First-principles data

[LDA] orthorhombic C2RhY in Amm2, +2% uniaxial strain along [010], other dimensions held (remark: doubtful): average electron speed at the Fermi level = 3.495 10⁵ m/s
[r2SCAN] tetragonal HfIn4Pd5 in P4/mmm: 5d-projected local density of states at the Fermi level per eV per hafnium atom = 0.65, 4d-projected local density of states at the Fermi level per eV per palladium atom = 0.19, 5s-projected local density of states at the Fermi level per eV per indium atom = 0.086, 5p-projected local density of states at the Fermi level per eV per indium atom = 0.32
[HSE06+D3] rhombohedral I6Li2Ti in R-3: cell volume per atom = 33.1 Å^3/atom
[r2SCAN] hexagonal Ba2CeO4 in P-62m: magnetization M = 0.00 μ_B/atom
[HSE12s] tetragonal Ca5Ge3H in I4/mcm: electronic DOS in a window of about ±0.4 eV centered on the Fermi energy = 0.420 states/eV per atom
[r2SCAN] Nd2TiO5 in Pnma (remark: without LO-TO splitting): highest optical phonon frequency at Γ = 846 cm-1
[MACE-MPA-0 (machine-learned potential)] monoclinic hafnium germanate in P2_1/c: B0 = 185 GPa [experimental value: HfGeO4 (I41/a): bulk modulus = 242 GPa]
[r²SCAN+rVV10] orthorhombic strontium selenogallate in Cccm: elastic compliance S11 at 0 K = 11.3 1/TPa, elastic compliance S22 at 0 K = 19.2 1/TPa, elastic compliance S33 at 0 K = 18.5 1/TPa, elastic compliance S12 at 0 K = -2.93 1/TPa, elastic compliance S13 at 0 K = -2.53 1/TPa, elastic compliance S23 at 0 K = -4.54 1/TPa
[TASK] monoclinic S2SeZr in P2_1/m: TASK-calculated energy separation between the lowest direct gap and the fundamental gap = 0.06 eV
[r2SCAN] monoclinic CoHfScSi2 in C2/m: DOS(EF) = 0.41 per eV per atom
[r2SCAN] tetragonal Fe3MnZr4 in P4/mmm: 4d-projected local density of states at the Fermi level per eV per zirconium atom = 0.62, 3d-projected local density of states at the Fermi level per eV per manganese atom = 1.04, 3d-projected local density of states at the Fermi level per eV per iron atom = 0.93
[r²SCAN+rVV10] tetragonal ordered Rb0.5Na0.5MgAs in P4mm: effective mass of holes in the a–b plane = 0.54 mₑ, mh* (∥ c) = 12 mₑ